First-principles data

HSE gives Co$_{6}$NiTa$_{2}$V$_{2}$ [P3m1] a cell volume V (11 atoms) of 133.2 Å³.
rev-vdW-DF2 predicts that B6N5P [R32] has a unit cell volume (hexagonal axes, 36 atoms) of 370.7 Å³.
r²SCAN gives AsIn$_{3}$P$_{2}$ [P-3m1] a unit-cell volume of 129.0 Å³, a number of atoms in the cell of 6 and a volume per atom of 21.50 Å³.
r2SCAN+rVV10 predicts that CsCuMgTe$_{2}$ [P3m1] has a cell volume (5 atoms) of 162.0 Å³.
LDA gives bct Sn [I4/mmm] a unit cell volume (2 atoms) of 51.06 Å³.
r²SCAN gives AlF$_{5}$Sr [I4/m] a cell volume of 1426 Å³ and a number of formula units Z of 16.
r²SCAN predicts that Ca$_{3}$Fe$_{2}$O$_{7}$ [Cmc2$_{1}$] has a unit cell volume of 541.4 Å³ and a number of formula units Z of 4.
r²SCAN predicts that Al$_{3}$B$_{2}$P$_{5}$ [Imm2] has a unit cell volume of 333.9 Å³ and a number of formula units Z of 2.